TaIrSi2 (Pmc21) was studied in PET-OMat-S (machine-learned potential), where its B0 equals 192 GPa. Al3RuHf2 (R-3m) was studied in HSE06, where its B0 equals 155 GPa. Within r2SCAN, Zn2Sc2O5 (R3m) is found to have a B0 of 161 GPa. Within r2SCAN+rVV10, Bi3TeS2 (P-3m1) is found to have a B0 of 33 GPa. Within r2SCAN+U, kutnohorite CaMnC2O6 is found to have a B0 of 96 GPa. As measured, Mn3O4 (I41/amd) has a bulk modulus of 137 GPa (hausmannite, powder, isothermal, K' assumed 4, diamond anvil cell XRD). alpha-trimanganese tetraoxide was studied in B3LYP, Reuss's bound, as under hydrostatic pressure, where its B0 equals 123 GPa. TbLiSe2 (R-3m) was studied in r2SCAN, where its B0 equals 44 GPa. Pb3Pt3ScLu2Li3 (Imm2) was studied in PET-OMAD-S (machine-learned potential), where its B0 equals 95 GPa. Mg2Sb3As (C2) was studied in PBEsol, where its B0 equals 33 GPa. Within r2SCAN, Ga2Ru2YC (P4/mmm) is found to have a B0 of 174 GPa. Within SevenNet-l3i5 (machine-learned potential), Ir3Ti2Mg (P4/mmm) is found to have a B0 of 186 GPa. Sn2Al4Ca3 (P-62m) was studied in r2SCAN, where its B0 equals 53 GPa.